self-consistent phonons (a learned potential corrected by r²SCAN+U, on DFT's structure as the potential relaxed it when warm) run on double perovskite Sr2CoNbO6 (Fm-3m), temperature: 300 finished: phonon entropy S_ph(300 K) within SCPH (MLFF corrected to r2SCAN+U) = 199 J/(mol K), dynamical stabilization temperature from SCPH with an r2SCAN+U-corrected potential = 0.0 K, degree of anharmonicity σ at 300 K excluding zero-point motion (SCPH, potential corrected to r2SCAN+U) = 0.16